DFT results

ErAl₂Ge₂ in P3̄m1; DFT-r2SCAN; Tc for a Coulomb pseudopotential of 0.10 with 4f moments neglected 0.12 K; Tc for a Coulomb pseudopotential of 0.16 with 4f moments neglected 0.00 K